[PET-OMat-S (machine-learned potential)] Cu2MgSiS2TeSe (Cc): cell volume = 713.7 Å³, number of atoms in the cell = 32
[r²SCAN] VAg2O4 (Cmcm): unit cell volume (28 atoms) = 381.6 Å³